When holes in Mg2Zn3SeS4 in I-4m2 is calculated with r²SCAN with spin–orbit coupling, the maximum PF/τ at room temperature is 20 ×10¹⁰ W/(m K² s), the maximum PF/τ at 600 K is 46 ×10¹⁰ W/(m K² s) and the maximum PF/τ at 900 K is 65 ×10¹⁰ W/(m K² s).
We ran r²SCAN+U on monoclinic Ba$_{5}$SrLa$_{2}$Fe$_{4}$O$_{15}$ in #9 and found that its electron DOS effective mass is 5.3 m_e, its 300 K effective density of conduction-band states N$_{C}$ is 3.1e+20 cm^-3, its E(next same-spin CB) − E(lowest CB) is 0.00 eV, its energy separation to the opposite-spin conduction band minimum is 0.12 eV, its effective mass (holes) is 15 m_e and its valence band DOS mass is 5.3 m_e.
We ran DFT-r2SCAN on the (20-1) face of monoclinic TiNb$_{5}$C$_{5}$ in #12 (top layer TiNb$_{2}$C$_{3}$, then Nb$_{3}$C$_{2}$) and found that its electron work function is 3.7 eV.
We ran DFT-r2SCAN on orthorhombic RbY$_{2}$CuS$_{4}$ in #63 (evaluated at temperature T = 300 K) and found that its κ$_{L}$,a is 4.3 W m-1 K-1, its phonon thermal conductivity along b is 2.4 W m-1 K-1 and its lattice part of the thermal conductivity along c is 2.6 W m-1 K-1.
When tetragonal Mg$_{3}$NiPd$_{2}$ in #123 is calculated with DFT-r2SCAN, the logarithmic volume derivative of the magnetic moment is 4.53 and the bulk modulus −V(∂P/∂V) is 100 GPa.
When tetragonal FeNiPd in #107 is calculated with DFT-r2SCAN, the EFG V$_{zz}$ (Fe) is 2.55 ×10²¹ V/m², the asymmetry parameter of the electric field gradient at Fe is 0.00, the EFG V$_{zz}$ (Ni) is 0.07 ×10²¹ V/m², the asymmetry parameter of the electric field gradient at Ni is 0.00, the modulus of the nickel nuclear quadrupole coupling e²Qq/h is 0.259 MHz and the highest Ni NQR frequency is 0.130 MHz.
We ran DFT-r2SCAN on the (10-11) face of rhombohedral Fe$_{3}$Ni in #166 (top layer a half layer of FeNi, then 2 Fe) and found that its surface energy σ is 2.7 J/m2.
We ran r²SCAN with HSE06 band edges on substitutional sulfur on the fluorine site (SF) in monoclinic YSnF$_{7}$ in #14 (Wyckoff 4e, fractional coordinates (0.02, 0.74, 0.95), defect formation energy minimized over allowed chemical potentials) (remark: further charges may be stable) and found that its formation energy with the Fermi level at midgap is 2.23 eV.
When conduction electrons in monoclinic BaB$_{2}$S$_{4}$ in #9 is calculated with HSE06 with spin–orbit coupling, the S (600 K, doping 1e+18 cm⁻³) is -645 μV/K, the S (600 K, doping 1e+19 cm⁻³) is -447 μV/K, the S (600 K, doping 1e+20 cm⁻³) is -250 μV/K and the S (600 K, doping 1e+21 cm⁻³) is -71 μV/K.
When cubic La$_{3}$S$_{4}$ in #220 is calculated with DFT-r2SCAN, the ħΩ_p is 2.1 eV, the v$_{F}$,rms is 0.19 ×10⁶ m/s, the spin-summed Fermi-level DOS is 1.14 per eV per atom, the electron-phonon coupling strength is 1.61, the λ$_{tr}$ is 1.54 and the energy below which phonons contribute 50% of the transport coupling constant λ$_{tr}$ is 11 meV.
When a potassium vacancy defect (VK) in cubic tripotassium antimonide (8c position, (x, y, z) = (0.25, 0.25, 0.25), growth chemical potentials minimizing the defect's E$_{form}$) is calculated with r²SCAN+rVV10 with HSE06 band edges (remark: further charges may be stable), the formation energy with the Fermi level at midgap is -0.20 eV.
We ran r²SCAN+rVV10 on orthorhombic Ag$_{3}$PTe$_{4}$ in #31 and found that its electron effective mass along [100] is 0.086 m_e, its b-axis electron effective mass is 0.14 m_e and its m$_{e}$*[001] is 0.18 m_e.
We ran DFT-r2SCAN on orthorhombic Li$_{3}$CaCuN$_{2}$ in #74 and found that its volume per atom is 13 Å³ per atom.
When UTe2Br6 in P-1 is calculated with r²SCAN+rVV10, the occupation n_6d per U atom is 2.5, the occupation n_5f per U atom is 2.8, the occupied U 5f band centre relative to the VBM is -0.85 eV, the occupation n_5s per Te atom is 1.9, the occupied Te 5s band centre relative to the VBM is -10.73 eV and the occupation n_5p per Te atom is 3.7.
We ran HSE06 with spin-orbit coupling on BiGeTe3 in R-3 and found that its bandgap calculated using HSE06 with SOC is 0.11 eV and its E$_{inv}$ (HSE06, negative for inverted bands) is -0.11 eV.
We ran DFT-r2SCAN on monoclinic Hf$_{3}$Zr$_{2}$N$_{4}$ in #12 and found that its shear elastic modulus is 125 GPa and its Young's modulus E is 317 GPa.
When cubic PbF$_{2}$(111) deposited on trigonal MgI$_{2}$(0001) is calculated with r²SCAN+rVV10, the work of separation is 0.290 J/m2, the d$_{min}$ (film–substrate) is 3.57 Å and the interface dipole potential is 0.244 eV.
We ran DFT-r2SCAN on silicon aluminum oxynitride glass (Al/(Si+Al) = 0.13, N/(N+O) = 0.18) (remark: a learned potential made the glass) and found that its static dielectric constant is 5.037.
When amorphous W74N21Al5 is calculated with DFT-r2SCAN (remark: a learned potential made the glass), the specific heat capacity in the harmonic approximation at 100 K is 0.0999 J/(g K), the specific heat capacity in the harmonic approximation at 150 K is 0.124 J/(g K), the specific heat capacity in the harmonic approximation at 200 K is 0.139 J/(g K), the specific heat capacity in the harmonic approximation at 250 K is 0.149 J/(g K), the specific heat capacity in the harmonic approximation at room temperature is 0.155 J/(g K) and the specific heat capacity in the harmonic approximation at 400 K is 0.164 J/(g K).
When orthorhombic Hg$_{4}$BeSe$_{2}$Te$_{3}$ in #44 is calculated with DFT-r2SCAN (remark: without LO-TO splitting), the highest optical phonon frequency at Γ is 415 cm⁻¹.
When orthorhombic ScMn$_{4}$Si$_{2}$ in #65 is calculated with DFT-r2SCAN, the EFG V$_{zz}$ (Sc) is -0.81 ×10²¹ V/m², the asymmetry parameter of the electric field gradient at Sc is 0.57, the modulus of the scandium nuclear quadrupole coupling e²Qq/h is 4.32 MHz, the highest Sc NQR frequency is 0.895 MHz, the EFG V$_{zz}$ (Si) is 1.09 ×10²¹ V/m² and the asymmetry parameter of the electric field gradient at Si is 0.08.
We ran r²SCAN+rVV10 on a-Te₄₆Se₄₀Ge₁₄ (remark: a learned potential made the glass; this method failed its lab check; its conductivities tend to be low) and found that its k$_{AF}$ (T = 100 K) is 0.121 W m-1 K-1, its k$_{AF}$ (T = 150 K) is 0.125 W m-1 K-1, its k$_{AF}$ (T = 200 K) is 0.127 W m-1 K-1, its k$_{AF}$ (T = 250 K) is 0.128 W m-1 K-1, its k$_{AF}$ (T = 400 K) is 0.129 W m-1 K-1 and its k$_{AF}$ (T = 500 K) is 0.129 W m-1 K-1.
We ran DFT-r2SCAN on ScNi3As2 in C2/m and found that its occupation n_3d per Sc atom is 2.0, its normalized first moment of the occupied Sc 3d projected density of states about E$_{F}$ is -2.65 eV, its occupation n_3d per Ni atom is 8.9, its normalized first moment of the occupied Ni 3d projected density of states about E$_{F}$ is -2.24 eV, its occupation n_4s per As atom is 1.6 and its normalized first moment of the occupied As 4s projected density of states about E$_{F}$ is -12.64 eV.
When MgNiSn2 in Cmcm is calculated with DFT-r2SCAN, the modulus of the nickel nuclear quadrupole coupling e²Qq/h is 2.59 MHz, the highest Ni NQR frequency is 1.30 MHz, the EFG V$_{zz}$ (Sn) is 10.0 ×10²¹ V/m² and the asymmetry parameter of the electric field gradient at Sn is 0.10.